First-principles data

| compound | functional | valence band discontinuity ΔE_v (positive if higher in CdO) [eV] | conduction band discontinuity ΔE_c (positive if higher in CdO) [eV] |
|---|---|---|---|
| Fm-3m CdO(100) on P-3m1 La2O3(0001) | r2SCAN+rVV10 with HSE06 band edges | 0.666 | -3.73 |